Simulation summary

- Mg2W3O8 in P63mc, temperature: 300, mass of: Mg, mass: 65.4: Boltzmann equation in r2SCAN+U, with Mg's mass set to 65.4 average lattice thermal conductivity at 300 K (BTE, r2SCAN+U) with the atomic mass of one element changed 17.58 W m-1 K-1, maximum directional κ_lat at T = 300 K from the phonon BTE with r²SCAN+U force constants and an artificial mass for one element 21.26 W m-1 K-1, r2SCAN+U BTE phonon thermal conductivity κph in the direction of poorest heat conduction at 300 K, with one element's atomic mass changed 10.23 W m-1 K-1, ratio of highest to lowest directional lattice thermal conductivity at 300 K from the Boltzmann transport equation with r2SCAN+U and a modified atomic mass for one element 2.08, average isotopically pure lattice thermal conductivity at 300 K (BTE, r2SCAN+U, atomic mass of one element modified) 18.00 W m-1 K-1, r2SCAN+U BTE mode-averaged phonon linewidth normalized by frequency at 300 K with mass substitution on one element 0.83 %
- trirutile-type lithium hexafluorogermanate, F-site O, 4f site at (0.28, 0.28, 0): hybrid DFT (HSE06) transition level ε(0/+1) measured from the VBM 1.67 eV, transition level ε(0/+1) measured down from the CBM 7.14 eV, transition level ε(-1/0) measured from the VBM 4.65 eV, transition level ε(-1/0) measured down from the CBM 4.16 eV